Calculated properties

r2SCAN+rVV10 predicts that wurtzite MgTe (for T = 300 K) has a median free path (heat carriers) of 110 nm, a median speed (heat carriers) of 1.8 km/s and a median lifetime (heat carriers) of 60 ps.

DFT-HSE06 gives beryllium on the hafnium site in Hf$_{0.3333}$O$_{0.6667}$ glass (site-averaged) (remark: this method missed its lab check; a learned potential made the glass) a vertical level above valence band (charge -1 to -2) of 3.33 eV and a vertical level below conduction band (charge -1 to -2) of 2.29 eV.

r2SCAN+rVV10 predicts that the KSiAs (10-10) surface [P6$_{3}$mc, hexagonal] has a surface energy of 0.58 J/m2.

DFT-r2SCAN predicts that Dy on AlGaN2(10-10) has an interface energy of -2.24 J/m².

DFT-r2SCAN predicts that InPO4 [Pnma] has a rms displacement at 298 K (In, a) of 0.083 Å, a rms displacement at 298 K (In, b) of 0.066 Å, a rms displacement at 298 K (In, c) of 0.085 Å, a rms displacement at 298 K (P, a) of 0.063 Å, a rms displacement at 298 K (P, b) of 0.070 Å and a rms displacement at 298 K (P, c) of 0.066 Å.

DFT-r2SCAN predicts that Hf$_{6}$CN$_{5}$ [C2/m, monoclinic] has an interband ε2 (0.5 eV) of 200, an interband ε2 (0.75 eV) of 57, an interband ε2 (1 eV) of 18, an interband ε2 (1.25 eV) of 7.9, an interband ε2 (1.5 eV) of 4.3 and an interband ε2 (2 eV) of 1.7.

r2SCAN+rVV10 predicts that Nb$_{2}$VSe$_{2}$S$_{4}$ [P3m1, trigonal] has an electrons per atom (filled shells, Nb 4d) of 4.0, an electrons per atom (filled shells, V 3d) of 3.8, a band centre from the Fermi level (filled shells, V 3d) of -2.02 eV, an electrons per atom (filled shells, Se 4p) of 4.4, a band centre from the Fermi level (filled shells, Se 4p) of -2.84 eV and an electrons per atom (filled shells, S 3p) of 4.4.

DFT-r2SCAN predicts that Pd$_{5}$Ag$_{2}$Au$_{4}$ [P-1, triclinic] has a states at the Fermi level per eV per atom of its element (Pd 4d) of 0.44, a states at the Fermi level per eV per atom of its element (Ag 4d) of 0.037 and a states at the Fermi level per eV per atom of its element (Au 5d) of 0.090.

r2SCAN+D3(BJ) gives Pb substituting for Sb (site 3 of 4) in Sb2S3 [P-1] (1 in 16) (remark: doubtful: the cells may differ in a second way, such as a distortion that only some of them made, so their differences needn't come from the stated change) a change in volume per atom of -4.153 %.

DFT-r2SCAN predicts that ZrTiTe [Pnma, orthorhombic] has a unscreened plasma energy of free electrons of 2.26 eV, a least unscreened plasma energy over polarisations of 2.05 eV, a lowest plasmon of 18.44 eV, a sunlight absorbed by an opaque piece of 42 %, a daylight through a 10 nm film of 22 % and a width of hyperbolic range of 0.00 eV.

r2SCAN with HSE06 band edges predicts that a vacant sulfur site in Mg$_{6}$Se$_{5}$S [C2/m, monoclinic] (defect formation energy minimized over growth conditions) (remark: further charges may be stable) has a formation energy with Fermi level at valence band top (charge +2) of -2.82 eV, a formation energy with Fermi level at valence band top (charge +1) of -0.72 eV and a formation energy with Fermi level at valence band top (charge 0) of 1.56 eV.

DFT-r2SCAN predicts that Ga$_{2}$Si$_{2}$O$_{7}$ [P2$_{1}$/c, monoclinic] has a depth of the self-trapped hole's level of 2.64 eV, a hole self-trapping energy of 1.10 eV and a depth of the level of a hole self-trapped on O of 2.64 eV.